Within HSE06 hybrid DFT, a (101)-oriented surface of tetragonal La₃W₂N₆ (I4/mmm) (11.7-Å-thick slab) is found to have a DOS near EF (about ±0.2 eV) of 0.170 states/eV per atom. monoclinic Mg₂(AsO₄)F (Cc) was studied in r2SCAN meta-GGA, where its splitting of the top two valence bands equals 0.00 eV. Within r²SCAN+rVV10, Cs2CuSb (Cmcm) is found to have a V/N of 39.0 Å³/atom. Within PBE+U, spinel HgCr₂S₄ is found to have a formation energy from the elements of -0.64 eV per atom. Within r2SCAN meta-GGA, orthorhombic CsZnGaF₆ (Imma) is found to have a formation energy from the elements of -2.91 eV per atom. Within HSE06 hybrid DFT, Gd on Ag's site in Ag6W3O8(TeO3)4 (C2/c) (site 8f at 0.11 0.15 0.7) (remark: further charges may be stable; 4f levels left out) is found to have a (2+/0) thermodynamic transition level above the valence band edge of 2.77 eV and a (2+/0) thermodynamic transition level below the conduction band edge of 1.12 eV. Within DFT (PBEsol), trigonal In₂Ga₄As₃Sb₃ (P31m) (remark: without LO-TO splitting) is found to have a highest Γ-point phonon frequency of 242 cm-1. Within HSE06 hybrid DFT, monoclinic MgVO₂ (P2/c) is found to have a calculated Eg of 3.23 eV.